Calculated properties

Ga4PAs2Sb (space group I-4) / SevenNet-0+D3(BJ) (machine-learned potential) / unit cell volume: 371.8 Å³ / number of formula units Z: 2